r²SCAN+rVV10 run on Sr2Fe2OS2H2 (I4/mmm, tetragonal) (remark: another spin order may be lower) finished: magnetic moment per formula unit = 8.00 μB
r2SCAN run on Mg2Cr8Ir4Pd9Ag (Pm) finished: magnetic moment per formula unit = 0.00 μB
r2SCAN run on Gd4Cu2O (I4/mmm) (remark: the magnetic order is undecided) finished: magnetic moment per formula unit = 0.00 μB
PBEsol+SOC run on Ni7Au (Fm-3m) finished: magnetic moment per formula unit = 3.95 μB
HSE06 run on TaO2F (P3121, trigonal) finished: magnetic moment per formula unit = 0.00 μB
r²SCAN+rVV10 run on Re3Te2S2Cl (P-1, triclinic) finished: magnetic moment per formula unit = 0.00 μB
HSE06+D3 run on Pb2LaO3I (P4/nmm) finished: magnetic moment per formula unit = 0.00 μB
r2SCAN run on Co2PtNi3 (Amm2, orthorhombic) (remark: another spin order may be lower) finished: magnetic moment per formula unit = 6.46 μB
r2SCAN run on Zr2CuH (I-4m2, tetragonal) finished: magnetic moment per formula unit = 0.00 μB
r2SCAN run on Cu2In2Te3S (C2, monoclinic) finished: magnetic moment per formula unit = 0.00 μB
r²SCAN+rVV10 run on CrOBr2 (C2/m, monoclinic) (remark: the magnetic order is undecided) finished: magnetic moment per formula unit = 0.00 μB
HSE06 run on TlBF4 (I41/amd, tetragonal) finished: magnetic moment per formula unit = 0.00 μB
r²SCAN+rVV10 run on SrLa2Te4 (I-42d) finished: magnetic moment per formula unit = 0.00 μB
LDA run on L12 Ni3Mn finished: magnetic moment per formula unit = 4.04 μB
r2SCAN run on PdFe3 (C2/m, monoclinic) (remark: not the ground state) finished: magnetic moment per formula unit = 0.00 μB
optB86b-vdW run on AlFeNi2C (P4/mmm, tetragonal) (remark: another spin order may be lower) finished: magnetic moment per formula unit = 1.02 μB
PBEsol run on NaZnGe (P4/nmm, tetragonal) finished: magnetic moment per formula unit = 0.00 μB
r2SCAN run on K3Os2Ta2O13 (I4/mmm) finished: magnetic moment per formula unit = 0.00 μB
PBEsol run on RhCoPt2 (C2/m, monoclinic) (remark: another spin order may be lower) finished: magnetic moment per formula unit = 2.97 μB
PBEsol run on Co2PtNi2 (R-3m, rhombohedral) (remark: another spin order may be lower) finished: magnetic moment per formula unit = 4.99 μB
PBEsol run on Pr6Y17Mg4Pt7 (P63mc) (remark: 4f moments left out) finished: magnetic moment per formula unit = 0.00 μB
r²SCANh run on LuNb3O6 (P63/mcm, hexagonal) finished: magnetic moment per formula unit = 0.00 μB
PBE run on Cs3VO4 (Pmn21, orthorhombic) finished: magnetic moment per formula unit = 0.00 μB
r2SCAN run on ScZrCoIr (F-43m) finished: magnetic moment per formula unit = 1.05 μB